| crystal | method | remark | density ρ of the insulating film [g/cm³] | ε_inf (insulator) |
|---|---|---|---|---|
| amorphous Si0.6Mg0.4O1.6 on 4H-SiC | r2SCAN | a learned potential made the glass | 2.463 | 2.311 |
| amorphous Si0.7Ba0.3O1.7–GaN interface | r2SCAN | a learned potential made the glass | 3.328 | 2.449 |
| amorphous B0.9Ca0.1O1.45 on GaSb | r2SCAN | a learned potential made the glass; this method failed its lab check | 1.731 | 2.032 |
| amorphous Ca0.2Be0.8O–4H-SiC interface | r2SCAN | a learned potential made the glass | 2.581 | 2.789 |